Simulation summary

Formula; Space group; Case; Functional; Remark; ΔH_f [eV/atom]; measured
PtTe; R-3m, #166; -; rVV10; -; -0.3; -
TiAu2; I4/mmm, #139; -; MS2; -; -0.5; -
Y2CuAl3; P63/mmc, #194; -; r2SCAN; -; -0.5; -
CuScTe2; P2/m, #10; -; r2SCAN+rVV10; -; -0.9; -
La2SnTe; R-3m, #166; -; r2SCAN; -; -1.4; -
K3SiTe3; C2/m, #12; -; r2SCAN+rVV10; -; -1.0; -
YMn2BC; Cm, #8; -; r2SCAN; -; -0.3; -
Ga2AlPAs2; Cm, #8; -; LDA; -; -0.4; -
AuTi3S6; R-3; -; r2SCAN; -; -1.3; -
Yb2Cu(BO3)2; C2/m, #12; -; r2SCAN; -; -2.7; -
Ba3Y4O9; R3; -; PBEsol; -; -3.3; -
In2Te; P-3m1; -; r2SCAN+rVV10; -; -0.1; In2Te (phase not stated): formation enthalpy = -19 kcal/mol (298 K)
Ba2ThIrO6; Fm-3m, #225; -; r2SCAN; -; -2.7; -
TaRhGa; P-62m, #189; -; r2SCAN; -; -0.6; -
RhIr; R-3m, #166; -; r2SCAN; -; 0.0; -
InGa3Al4Sb8; C2, #5; -; LDA; doubtful: it includes the strain energy of another functional's geometry; -0.1; -
Be2Zn2STe3; Pmm2, #25; -; MS-PBEl; -; -0.5; -
Ag3In2; P-3m1, #164; -; WC; doubtful: it includes the strain energy of another functional's geometry; 0.0; -
CaAl2Sn2; P-3m1, #164; -; r2SCAN; -; -0.3; -
Ge9Sn5; R3m; -; PBEsol; -; 0.0; -
CaNi2PtAl2; Cmmm, #65; -; HSE06; -; -0.8; -
Hg3CdS4; Amm2; -; SOGGA11; -; -0.3; -
Li2SrNb2O7; I4/mmm, #139; -; r2SCAN; -; -2.9; -
Ca6SnS8; Fm-3m, #225; -; r2SCAN; -; -2.1; -
SrAu2Te2; P-3m1, #164; -; optPBE-vdW; -; -0.7; -
YNiLiSi2; I-4m2, #119; -; mBEEF; -; -0.6; -
Hf4N; Pm-3m, #221; NM calculation; r2SCAN; -; -0.8; -
BaIrPtS6; P312, #149; -; LDA; doubtful: it includes the strain energy of another functional's geometry; -0.6; -
TaV2Ga; P4/mmm; -; WC; -; -0.2; -
Nb3WPt2Al6; R3m, #160; -; MACE-MPA-0 (machine-learned potential); -; -0.6; -
AgCdGaS3; Cm, #8; -; r2SCAN; -; -0.7; -
Ru3GaAs2; P212121, #19; -; r2SCAN+rVV10; -; -0.2; -